r²SCAN+rVV10 gives Zr2SeS3 (C2/m, monoclinic) a hole DOS effective mass of 1.4 m_0, a valence-band effective DOS at 300 K of 4.3e+19 per cm³ and a splitting of the top two valence bands of 0.00 eV.

r²SCAN+rVV10 gives PuSBr (Pmmn) a hole DOS effective mass of 25 m_0, a valence-band effective DOS at 300 K of 3.2e+21 per cm³ and an energy offset ΔE to the next same-spin valence band of 0.00 eV.

r²SCAN+rVV10 predicts that Cm2Br5 (P2_1/m, monoclinic) has a hole DOS effective mass of 2.9 m_0, a valence-band effective DOS at 300 K of 1.2e+20 per cm³ and an energy offset ΔE to the next same-spin valence band of 0.03 eV.

r²SCAN+U+rVV10 gives VCl3 (P-1) a hole DOS effective mass of 13 m_0, a valence-band effective DOS at 300 K of 1.2e+21 per cm³ and an energy offset ΔE to the next same-spin valence band of 0.00 eV.

r²SCAN+rVV10 gives AgRuCl4 (P-1, triclinic) a hole DOS effective mass of 7.2 m_0, a valence-band effective DOS at 300 K of 4.8e+20 per cm³ and an energy offset ΔE to the next same-spin valence band of 0.13 eV.

r²SCAN+rVV10 predicts that indium thiobromide (P2_1/c, monoclinic) has a hole DOS effective mass of 2.5 m_0, a valence-band effective DOS at 300 K of 9.7e+19 per cm³ and a splitting of the top two valence bands of 0.05 eV.

r²SCAN+rVV10 gives C3H6CdO6 (C2/c, monoclinic) a hole DOS effective mass of 9.0 m_0, a valence-band effective DOS at 300 K of 6.8e+20 per cm³ and a splitting of the top two valence bands of 0.00 eV.